Computed values

r²SCAN predicts that YNiAl₂ (Cmcm, #63) has an occupied Ni d-state mismatch relative to palladium of 0.94 eV.